crystal  space group  case  functional  remark  result
Ta2O5  C2/m  holes  HSE06 + SOC  -  S (300 K, doping 1e+18 cm⁻³) 662 uV/K; S (300 K, doping 1e+19 cm⁻³) 463 uV/K; S (300 K, doping 1e+20 cm⁻³) 266 uV/K; S (300 K, doping 1e+21 cm⁻³) 96 uV/K
C$_{4}$H$_{5}$ON$_{2}$I  P$\bar{1}$  electron transport  r²SCAN + SOC  -  S (300 K, doping 1e+18 cm⁻³) -663 uV/K; S (300 K, doping 1e+19 cm⁻³) -465 uV/K; S (300 K, doping 1e+20 cm⁻³) -270 uV/K; S (300 K, doping 1e+21 cm⁻³) -90 uV/K
Ag$_{2}$SiF$_{6}$  C2/m  electron transport  HSE06 + SOC  -  S (300 K, doping 1e+18 cm⁻³) -420 uV/K; S (300 K, doping 1e+19 cm⁻³) -228 uV/K; S (300 K, doping 1e+20 cm⁻³) -76 uV/K
C$_{6}$H$_{4}$BaN$_{2}$O$_{5}$  P$\bar{1}$  electron transport  r²SCAN + SOC  The electrons are so heavy that they may hop rather than move in bands, which the calculation assumes  S (300 K, doping 1e+18 cm⁻³) -713 uV/K; S (300 K, doping 1e+19 cm⁻³) -515 uV/K; S (300 K, doping 1e+20 cm⁻³) -317 uV/K; S (300 K, doping 1e+21 cm⁻³) -124 uV/K
NbSbF$_{10}$  P$\bar{1}$  electron transport  HSE06 + SOC  The electrons are so heavy that they may hop rather than move in bands, which the calculation assumes  S (300 K, doping 1e+18 cm⁻³) -759 uV/K; S (300 K, doping 1e+19 cm⁻³) -561 uV/K; S (300 K, doping 1e+20 cm⁻³) -363 uV/K; S (300 K, doping 1e+21 cm⁻³) -165 uV/K
Hg3CdSe4  Pmn21  electrons  r²SCAN + SOC  The undoped crystal's own electrons and holes change the coefficient by 10 μV/K or more up to 10¹⁸ per cm³ at 300 K, up to 10¹⁸ at 600 K and up to 10¹⁹ at 900 K, and the second set's often at heavier doping and lower temperature too. Those values hang on the gap, and on giving electrons and holes the same relaxation time. r2SCAN can close a real gap. HSE06 gives these bands a gap of 0.21 eV  S (300 K, doping 1e+18 cm⁻³) -84 uV/K; S (300 K, doping 1e+19 cm⁻³) -45 uV/K
Zn$_{4}$B$_{6}$O$_{13}$  I$\bar{4}$3m  electron transport  HSE06 + SOC  -  S (300 K, doping 1e+18 cm⁻³) -436 uV/K; S (300 K, doping 1e+19 cm⁻³) -243 uV/K; S (300 K, doping 1e+20 cm⁻³) -87 uV/K; S (300 K, doping 1e+21 cm⁻³) -20 uV/K
wurtzite AlP  -  hole carriers  r²SCAN + SOC  -  S (300 K, doping 1e+18 cm⁻³) 539 uV/K; S (300 K, doping 1e+19 cm⁻³) 344 uV/K; S (300 K, doping 1e+20 cm⁻³) 166 uV/K; S (300 K, doping 1e+21 cm⁻³) 56 uV/K
PbAlO(BO3)  Pnma  holes  HSE06 + SOC  -  S (300 K, doping 1e+18 cm⁻³) 528 uV/K; S (300 K, doping 1e+19 cm⁻³) 331 uV/K; S (300 K, doping 1e+20 cm⁻³) 150 uV/K; S (300 K, doping 1e+21 cm⁻³) 38 uV/K
InHgPSe  R3m  hole carriers  r²SCAN + SOC  The undoped crystal's own electrons and holes change the coefficient by 10 μV/K or more up to 10¹⁸ per cm³ at 300 K, up to 10¹⁹ at 600 K and up to 10¹⁹ at 900 K, and the second set's often at heavier doping and lower temperature too. Those values, of which some even have their sign reversed, hang on the gap, and on giving electrons and holes the same relaxation time. r2SCAN usually makes a gap too narrow. HSE06 gives these bands a gap of 0.55 eV  S (300 K, doping 1e+18 cm⁻³) 403 uV/K; S (300 K, doping 1e+19 cm⁻³) 240 uV/K; S (300 K, doping 1e+20 cm⁻³) 122 uV/K; S (300 K, doping 1e+21 cm⁻³) 44 uV/K
HgCuAgSiSe$_{4}$  I$\bar{4}$  electron transport  HSE06 + SOC  -  S (300 K, doping 1e+18 cm⁻³) -217 uV/K; S (300 K, doping 1e+19 cm⁻³) -74 uV/K; S (300 K, doping 1e+20 cm⁻³) -31 uV/K
CdAg$_{2}$SiSeS$_{3}$  Cm  hole carriers  r²SCAN + SOC  The undoped crystal's own electrons and holes change the coefficient by 10 μV/K or more up to 10¹⁸ per cm³ at 900 K, and the second set's often at heavier doping and lower temperature too. Those values hang on the gap, and on giving electrons and holes the same relaxation time. r2SCAN usually makes a gap too narrow. HSE06 gives these bands a gap of 1.85 eV  S (300 K, doping 1e+18 cm⁻³) 592 uV/K; S (300 K, doping 1e+19 cm⁻³) 394 uV/K; S (300 K, doping 1e+20 cm⁻³) 200 uV/K; S (300 K, doping 1e+21 cm⁻³) 55 uV/K
YSeO$_{3}$F  P2$_{1}$/c  hole carriers  HSE06 + SOC  -  S (300 K, doping 1e+18 cm⁻³) 715 uV/K; S (300 K, doping 1e+19 cm⁻³) 516 uV/K; S (300 K, doping 1e+20 cm⁻³) 319 uV/K; S (300 K, doping 1e+21 cm⁻³) 131 uV/K
c-Zr3N4  I-43d  holes  HSE06 + SOC  -  S (300 K, doping 1e+18 cm⁻³) 519 uV/K; S (300 K, doping 1e+19 cm⁻³) 324 uV/K; S (300 K, doping 1e+20 cm⁻³) 152 uV/K; S (300 K, doping 1e+21 cm⁻³) 51 uV/K
BiRbSiS$_{4}$  P2$_{1}$/c  hole carriers  HSE06 + SOC  -  S (300 K, doping 1e+18 cm⁻³) 672 uV/K; S (300 K, doping 1e+19 cm⁻³) 474 uV/K; S (300 K, doping 1e+20 cm⁻³) 278 uV/K; S (300 K, doping 1e+21 cm⁻³) 97 uV/K
KPrS2  R-3m  holes  r²SCAN + SOC  -  S (300 K, doping 1e+18 cm⁻³) 513 uV/K; S (300 K, doping 1e+19 cm⁻³) 320 uV/K; S (300 K, doping 1e+20 cm⁻³) 160 uV/K; S (300 K, doping 1e+21 cm⁻³) 72 uV/K
Na$_{2}$SeO$_{4}$  Fddd  hole carriers  HSE06 + SOC  The holes are so heavy that they may hop rather than move in bands, which the calculation assumes  S (300 K, doping 1e+18 cm⁻³) 773 uV/K; S (300 K, doping 1e+19 cm⁻³) 575 uV/K; S (300 K, doping 1e+20 cm⁻³) 377 uV/K; S (300 K, doping 1e+21 cm⁻³) 180 uV/K
InScSr$_{2}$S$_{5}$  Cmc2$_{1}$  electron transport  r²SCAN + SOC  -  S (300 K, doping 1e+18 cm⁻³) -464 uV/K; S (300 K, doping 1e+19 cm⁻³) -270 uV/K; S (300 K, doping 1e+20 cm⁻³) -108 uV/K; S (300 K, doping 1e+21 cm⁻³) -24 uV/K
ThCr2B6  Immm  holes  r²SCAN + SOC  The undoped crystal's own electrons and holes change the coefficient by 10 μV/K or more up to 10²¹ per cm³ at 300 K, up to 10²¹ at 600 K and up to 10²¹ at 900 K, and the second set's often at heavier doping and lower temperature too. Those values hang on the overlap, and on giving electrons and holes the same relaxation time. r2SCAN can close a real gap  S (300 K, doping 1e+18 cm⁻³) 13 uV/K; S (300 K, doping 1e+19 cm⁻³) 13 uV/K; S (300 K, doping 1e+20 cm⁻³) 13 uV/K; S (300 K, doping 1e+21 cm⁻³) 12 uV/K
AlBiO$_{3}$  Pcca  electron transport  r²SCAN + SOC  -  S (300 K, doping 1e+18 cm⁻³) -386 uV/K; S (300 K, doping 1e+19 cm⁻³) -197 uV/K; S (300 K, doping 1e+20 cm⁻³) -61 uV/K
Ba$_{4}$SeS$_{3}$  Cmmm  electron transport  r²SCAN + SOC  -  S (300 K, doping 1e+18 cm⁻³) -502 uV/K; S (300 K, doping 1e+19 cm⁻³) -306 uV/K; S (300 K, doping 1e+20 cm⁻³) -129 uV/K; S (300 K, doping 1e+21 cm⁻³) -32 uV/K
Zn(NH$_{3}$)CO$_{3}$  Pna2$_{1}$  electron transport  r²SCAN + SOC  -  S (300 K, doping 1e+18 cm⁻³) -431 uV/K; S (300 K, doping 1e+19 cm⁻³) -238 uV/K; S (300 K, doping 1e+20 cm⁻³) -82 uV/K
Rb$_{3}$CoC$_{6}$N$_{6}$  P2$_{1}$/c  electron transport  r²SCAN + SOC  The electrons are so heavy that they may hop rather than move in bands, which the calculation assumes  S (300 K, doping 1e+18 cm⁻³) -767 uV/K; S (300 K, doping 1e+19 cm⁻³) -569 uV/K; S (300 K, doping 1e+20 cm⁻³) -370 uV/K; S (300 K, doping 1e+21 cm⁻³) -168 uV/K
AlInTe$_{2}$  I4/mcm  hole carriers  HSE06 + SOC  -  S (300 K, doping 1e+18 cm⁻³) 376 uV/K; S (300 K, doping 1e+19 cm⁻³) 240 uV/K; S (300 K, doping 1e+20 cm⁻³) 83 uV/K